Calculated properties

DFT-PBE gives Al2Ir (No. 181) a density of 9.43 g/cm^3, an energy relative to the most stable decomposition products of 119 meV atom⁻¹, a cohesive energy of the solid of 5.41 eV atom⁻¹ and a density of states at the Fermi level of 0.40 per eV per atom.
DFT-PBEsol gives AsK2S3Tl (No. 198) a density of 3.77 g/cm^3.
r²SCAN+rVV10 predicts that Cl6MnRb2 (No. 225) has a density of 3.15 g/cm^3, an energy relative to the most stable decomposition products of -85 meV atom⁻¹ and a cohesive energy of the solid of 3.27 eV atom⁻¹.
r²SCAN+rVV10 predicts that AlS3Tb (No. 160) has a density of 4.03 g/cm^3 and an energy relative to the most stable decomposition products of 126 meV atom⁻¹.
r²SCAN+rVV10 predicts that CaI8Mg3 (No. 164) has a density of 4.39 g/cm^3, an energy relative to the most stable decomposition products of 10 meV atom⁻¹ and a cohesive energy of the solid of 2.98 eV atom⁻¹.
DFT (r2SCAN) predicts that Be3MgPd4 (No. 123) has a density of 8.08 g/cm^3, an energy relative to the most stable decomposition products of 1 meV atom⁻¹, a cohesive energy of the solid of 4.30 eV atom⁻¹ and a density of states at the Fermi level of 0.21 per eV per atom.
DFT (r2SCAN) predicts that Hg3SbS4Cl (P63mc) has a density of 6.26 g/cm^3, an energy relative to the most stable decomposition products of 20 meV atom⁻¹ and a cohesive energy of the solid of 2.25 eV atom⁻¹.
DFT (r2SCAN) gives Ga2NiSr (No. 63) a density of 5.91 g/cm^3, a cohesive energy of the solid of 3.52 eV atom⁻¹ and a density of states at the Fermi level of 0.48 per eV per atom.
r²SCAN+U predicts that Fe2O3 (Ia-3) has a density of 5.07 g/cm^3 and an energy relative to the most stable decomposition products of 39 meV atom⁻¹. In the lab, Fe2O3 (hexagonal, R-3c) shows a density of 5.24 g/cm³.
DFT (r2SCAN) predicts that GePtSe (No. 29) has a density of 10.33 g/cm^3, an energy relative to the most stable decomposition products of -187 meV atom⁻¹ and a cohesive energy of the solid of 4.65 eV atom⁻¹. In the lab, it shows a density of 10.52 g/cm³ (orthorhombic, X-ray density).
DFT-PBEsol predicts that O2RbSb (No. 15) has a density of 4.79 g/cm^3.
DFT (r2SCAN) gives RbAc2CuSeS3 (Ama2) (no spin) a density of 5.36 g/cm^3 and a cohesive energy of the solid of 4.79 eV atom⁻¹.
DFT (r2SCAN) predicts that Ag2RuAsO6 (P1) has a density of 6.53 g/cm^3, an energy relative to the most stable decomposition products of 22 meV atom⁻¹ and a cohesive energy of the solid of 4.08 eV atom⁻¹.
DFT (r2SCAN) gives K2MgPb (P4/nmm) a density of 2.93 g/cm^3, an energy relative to the most stable decomposition products of 17 meV atom⁻¹, a cohesive energy of the solid of 1.76 eV atom⁻¹ and a density of states at the Fermi level of 0.68 per eV per atom.
r²SCAN+rVV10 predicts that BaBe2S3 (Cmcm) has a density of 3.53 g/cm^3 and a cohesive energy of the solid of 4.83 eV atom⁻¹.
r²SCAN+rVV10 gives CdK2SiTe4 (No. 121) a density of 4.66 g/cm^3, an energy relative to the most stable decomposition products of -30 meV atom⁻¹ and a cohesive energy of the solid of 3.00 eV atom⁻¹.
DFT (r2SCAN) gives α-YSF (P4/nmm) a density of 4.77 g/cm^3, an energy relative to the most stable decomposition products of -16 meV atom⁻¹ and a cohesive energy of the solid of 5.99 eV atom⁻¹. When it is measured, the density is 4.79 g/cm³ (tetragonal PbFCl type, X-ray density).
DFT (r2SCAN) gives Cr6Ge6Sc (No. 38) a density of 6.66 g/cm^3, an energy relative to the most stable decomposition products of -21 meV atom⁻¹, a cohesive energy of the solid of 3.88 eV atom⁻¹ and a density of states at the Fermi level of 0.28 per eV per atom.
r²SCAN+U gives LiO4V2 spinel a density of 4.09 g/cm^3.
DFT (r2SCAN) predicts that LaPt2Sn2 (No. 12) has a density of 10.94 g/cm^3, an energy relative to the most stable decomposition products of 83 meV atom⁻¹, a cohesive energy of the solid of 5.27 eV atom⁻¹ and a density of states at the Fermi level of 0.50 per eV per atom.
DFT (r2SCAN) predicts that NaO3Sb (No. 12) has a density of 4.46 g/cm^3 and a cohesive energy of the solid of 4.12 eV atom⁻¹. Measurements on NaO3Sb (brizziite, R-3) find a density of 4.95 g/cm³ (calculated from X-ray cell).
r²SCAN+D4 gives AuCl (No. 72) a density of 7.66 g/cm^3 and an energy relative to the most stable decomposition products of 41 meV atom⁻¹. In experiments on AuCl (I41/amd), the density is 7.6 g/cm³.
DFT (r2SCAN) gives Rb2Ni3S4 (Fmmm) a density of 3.92 g/cm^3, an energy relative to the most stable decomposition products of -88 meV atom⁻¹ and a cohesive energy of the solid of 3.91 eV atom⁻¹.
DFT (r2SCAN) predicts that LiO6TaW (No. 149) has a density of 7.19 g/cm^3, an energy relative to the most stable decomposition products of 119 meV atom⁻¹ and a cohesive energy of the solid of 6.39 eV atom⁻¹.
DFT (r2SCAN) gives CuGdPb (No. 194) a density of 10.29 g/cm^3, an energy relative to the most stable decomposition products of 69 meV atom⁻¹, a cohesive energy of the solid of 4.00 eV atom⁻¹ and a density of states at the Fermi level of 0.20 per eV per atom.
r²SCAN+rVV10 gives Br6GePt (No. 148) a density of 5.09 g/cm^3, an energy relative to the most stable decomposition products of 136 meV atom⁻¹ and a cohesive energy of the solid of 2.75 eV atom⁻¹.
DFT (r2SCAN) predicts that MgNiY (No. 63) has a density of 4.48 g/cm^3, an energy relative to the most stable decomposition products of -12 meV atom⁻¹, a cohesive energy of the solid of 3.78 eV atom⁻¹ and a density of states at the Fermi level of 0.63 per eV per atom.
DFT-PBE predicts that B2 RuV (No. 221) has a density of 9.28 g/cm^3, an energy relative to the most stable decomposition products of -11 meV atom⁻¹, a cohesive energy of the solid of 6.30 eV atom⁻¹ and a density of states at the Fermi level of 1.43 per eV per atom.
DFT (r2SCAN) predicts that Na4OS4U (No. 87) has a density of 3.13 g/cm^3 and a cohesive energy of the solid of 4.09 eV atom⁻¹.
DFT (r2SCAN) gives ClCoLiSe (No. 24) a density of 3.43 g/cm^3 and a cohesive energy of the solid of 3.52 eV atom⁻¹.
DFT (r2SCAN) gives melonite (NiTe2) a density of 7.43 g/cm^3, a cohesive energy of the solid of 3.29 eV atom⁻¹ and a density of states at the Fermi level of 0.51 per eV per atom. When NiTe2 (P-3m1) is measured, the density is 7.35 g/cm³ (melonite, average value).
r²SCAN+rVV10 gives C2InLa6Mg (No. 123) a density of 5.69 g/cm^3, a cohesive energy of the solid of 4.81 eV atom⁻¹ and a density of states at the Fermi level of 0.94 per eV per atom.